Compound; Space group; System; Theory; Remark; Result
C9H14N4NiS4; P-1; -; r²SCAN+rVV10; -; computed direct band gap 2.10 eV
CeC2; -; thin (110)-oriented layer, about 10 Å thick, with Ca for the outermost Ce; DFT-PBEsol; -; "electronic density of states near the Fermi level (within about 0.2 eV) 0.967 states/eV per atom; spin polarization near the Fermi level 33.71 %; largest on-site spin moment 0.278 μ_B"
wurtzite MgTe; -; -; r²SCAN+rVV10; -; effective mass of electrons 0.19 mₑ
Ca/H-terminated diamond(111) Schottky contact; -; -; r²SCAN with HSE06 band edges; this method failed its lab check; "φ_Bn 3.79 eV; φ_Bp 1.51 eV"